Calculated properties

1. Ni3Se4O10Cl2 (C2/m): r2SCAN+U vibrational entropy (50 K) 42 J/(mol K), vibrational entropy (100 K) 131 J/(mol K), vibrational entropy (200 K) 304 J/(mol K), vibrational entropy (298 K) 443 J/(mol K), vibrational entropy (600 K) 730 J/(mol K), vibrational entropy (1000 K) 961 J/(mol K)